| formula | space group | theory | result |
|---|---|---|---|
| NbW₅Mo₂ | I4/mmm | PBEsol+DMFT | Sommerfeld parameter γ 8.896 mJ/(mol K²) |
| PuRu₃B₂ | P6/mmm | r2SCAN | distance to the convex hull 0.0 meV per atom; cohesive energy per atom 6.22 eV/atom; density of states at the Fermi energy 0.89 per eV per atom; band-structure Sommerfeld coefficient γ_band 12.60 mJ/(mol K²); D_calc 12.06 g cm⁻³; formation energy per atom including spin-orbit coupling -0.482 eV/atom |
| RuTi₂ | I4/mmm | PBEsol+DMFT | Sommerfeld parameter γ 8.319 mJ/(mol K²) |
| MnTi(BO₃)₂ | R3̄ | r2SCAN+U | CV at 50 K 13 J/(mol K); CV at 100 K 52 J/(mol K); CV at 200 K 117 J/(mol K); CV at 298 K 156 J/(mol K); CV at 600 K 212 J/(mol K); CV at 1000 K 233 J/(mol K) |